* Zn3CoTi8 [P4/mmm], +1.5% shear strain between [110] and [001]: PBEsol+DMFT electronic heat capacity coefficient γ 32.05 mJ/(mol K²)
* Ru3ScC [Pm-3m]: r2SCAN meta-GGA energy above hull 0.0 meV/atom, cohesive energy 6.41 eV/atom, states at Fermi level 0.46 per eV per atom, unenhanced Sommerfeld coefficient 5.45 mJ/(mol K²), density 8.96 g/cm³
* Sc4Co2Sn5 [P2/m]: r2SCAN meta-GGA energy above hull 68 meV/atom, cohesive energy 4.25 eV/atom, states at Fermi level 0.40 per eV per atom, unenhanced Sommerfeld coefficient 10.2 mJ/(mol K²), density 6.55 g/cm³, formation energy with spin-orbit coupling -0.446 eV/atom
* Hf2TiNi2Pd2As4 [Pm]: r2SCAN meta-GGA isochoric heat capacity (50 K) 75 J/(mol K), isochoric heat capacity (100 K) 174 J/(mol K), isochoric heat capacity (200 K) 241 J/(mol K), isochoric heat capacity (298 K) 258 J/(mol K), isochoric heat capacity (600 K) 271 J/(mol K), isochoric heat capacity (1000 K) 273 J/(mol K)